Computed values

Compound, Space group, Functional, Result
Lu3Y2In3, Cmcm, r2SCAN, cell volume (Z = 4) 888.3 Å³
Cd₂TeSe, R3m, r2SCAN+rVV10, cell volume (hexagonal axes) 377.0 Å³; number of formula units Z 3
PrSI, R3̄m, r2SCAN+rVV10, "cell volume (hexagonal axes, Z = 6) 619.6 Å³"
CsRbF₂, P4/mmm, r2SCAN, cell volume 87.04 Å³; number of atoms in the cell 4
Cs2PtC2, P-3m1, PBEsol, cell volume 139.8 Å³; number of atoms in the cell 5
Cu₃Sn, Pmmn, PET-MAD-S 1.6 (machine-learned potential), cell volume (Z = 2) 112.2 Å³; volume per atom 14.02 Å³
NiMnFeS4, Imma, r2SCAN, cell volume 475.7 Å³; number of formula units Z 4
D022 TaAl3, I4/mmm, r2SCAN, cell volume 125.1 Å³; number of formula units Z 2; volume per atom 15.64 Å³
ZrCo₂Ge, Immm, PET-OMat-S (machine-learned potential), cell volume (8 atoms) 111.9 Å³; volume per atom 13.98 Å³
LiVF₃, R3̄, PBEsol, cell volume (hexagonal axes) 304.2 Å³; number of atoms in the cell 30; volume per atom 10.14 Å³
CrB-type NiB, -, MACE-MPA-0 (machine-learned potential), cell volume (Z = 4) 63.52 Å³
HfZrO₄, Pc, r2SCAN, cell volume 135.1 Å³; number of atoms in the cell 12; volume per atom 11.26 Å³
CaMo₆Se₈, R3̄, r2SCAN+rVV10, "cell volume (hexagonal axes, 45 atoms) 931.5 Å³"
Cr₄Co₃IrC₂, Cm, SevenNet-l3i5 (machine-learned potential), cell volume 211.3 Å³; number of atoms in the cell 20
CaThF₅, P2₁2₁2₁, r2SCAN, cell volume (28 atoms) 424.8 Å³
CaPb₃Ga₄O₁₀, P1, r2SCAN, cell volume 239.2 Å³; number of atoms in the cell 18